Calculated properties

crystal & symmetry & theory & average volume per atom [A^3/atom] \\
\hline
Pt3LuGe & P4mm, tetragonal & MACE-MPA-0 (machine-learned potential) & 19.0 \\